Computed values

a vertical ZrS₂/PtTeSe heterostructure of monolayers was studied in r2SCAN+rVV10 with HSE06 band edges, where its conduction-band offset (top layer minus the bottom layer) equals -0.417 eV.
Within DFT-HSE06, ZrTi₃Sb₂P₂ (space group No. 156) is found to have a volume per atom of 18 Å^3/atom.
ThTa₆Cl₁₈ (space group No. 148) was studied in r2SCAN+rVV10, where its hull distance equals 0.0 meV/atom, its E_coh per atom equals 4.97 eV per atom, its ρ equals 5.08 g/cm3 and its formation energy per atom including spin-orbit coupling equals -1.765 eV per atom.
Ti₇VN₈ (space group No. 225) (at a temperature of 300 K) was studied in DFT-r2SCAN, where its cutoff frequency for 50% of the phonon heat transport equals 149 1/cm and its cutoff frequency for 90% of the phonon heat transport equals 196 1/cm.
A nitrogen-site vacancy (VN) in C₁₂H₁₂CdCl₂N₂O₂ (space group No. 2) was studied in r2SCAN+rVV10 with HSE06 band edges, where its E_ZPL (electron capture, initial charge +1) equals 1.84 eV, its relaxation energy for electron capture in charge state +1 equals 0.35 eV, its mean phonon energy E_ph for capture of an electron by the +1 charge state equals 134 meV, its classical energy barrier to non-radiative electron capture by the defect in charge state +1 equals 1.58 eV and its free-to-bound emission peak (radiative electron capture, initial q = +1) equals 1.49 eV.
PbCdGeO₅ (space group No. 15) was studied in DFT-r2SCAN, where its first-neighbor distance r(Ge–O) equals 1.76 angstrom, its first-neighbor distance r(Pb–O) equals 2.09 angstrom and its first-neighbor distance r(Cd–O) equals 2.18 angstrom.
Within DFT-r2SCAN, half-Heusler TiCoAs is found to have a shear modulus of 100 GPa and a modulus of elasticity in tension of 253 GPa.
Within PET-OMat-S (machine-learned potential), Ni3InSn2 (space group P6/mmm) (remark: without LO-TO splitting) is found to have a highest phonon wavenumber at q = 0 (without LO–TO splitting) of 244 1/cm.